[r2SCAN] monoclinic GaTe: unit cell volume (24 atoms) = 773.0 Å³
[LDA] Ru3Th7 (P6_3mc): unit cell volume (20 atoms) = 505.4 Å³, volume per atom = 25.27 Å³
[GFN1-xTB (tight binding)] SiSn (Pmma): unit cell volume (4 atoms) = 107.6 Å³
[r2SCAN+D3(BJ)] octafluoronaphthalene (C10F8): unit cell volume = 432.3 Å³, number of atoms in the cell = 36
[PBEsol] Si3Ge7C2 (Cm): unit cell volume = 438.8 Å³, number of formula units Z = 2, volume per atom = 18.28 Å³
[PBEsol] PtDySb (I-4m2): unit cell volume (6 atoms) = 140.0 Å³
[PET-OMAD-S (machine-learned potential)] BiAs (C2/m): unit cell volume = 218.2 Å³, number of atoms in the cell = 8
[PET-MAD-S 1.6 (machine-learned potential)] Sc3InN4 (R-3m): unit cell volume (hexagonal axes) = 277.9 Å³, number of formula units Z = 3
[PBEsol] InLa2O2 (I4/mmm): unit cell volume = 231.9 Å³, number of formula units Z = 2, volume per atom = 23.19 Å³
[BEEF-vdW] ScMg2N (R-3m): unit cell volume (hexagonal axes) = 212.7 Å³, number of formula units Z = 3
[r2SCAN] Cu7Ag3 (C2/m): unit cell volume = 265.8 Å³, number of formula units Z = 2
[MACE-MPA-0 (machine-learned potential)] CoFeO2 (P4/mmm) (remark: not the ground state): unit cell volume = 42.38 Å³, number of atoms in the cell = 4
[PBE] rocksalt KBr: unit cell volume (Z = 4) = 302.4 Å³, volume per atom = 37.79 Å³
[PET-OMat-S (machine-learned potential)] InPt4 (Imma): unit cell volume = 334.0 Å³, number of formula units Z = 4
[r2SCAN+SOC] GaAuCaBa (R3m): unit cell volume (hexagonal axes) = 411.6 Å³, number of formula units Z = 3
[PBE0] KBH4 (P42/nmc): unit cell volume = 147.6 Å³, number of formula units Z = 2, volume per atom = 12.30 Å³